DFT results

Task: estimate the r²SCAN result for tetragonal Y2RuRh3Si4 [P-4m2, tetragonal].
Answer: D(EF) 0.37 per eV per atom

Task: estimate the r2SCAN+rVV10 result for rhombohedral In3Se4 [R-3m, rhombohedral].
Answer: D(EF) 0.14 per eV per atom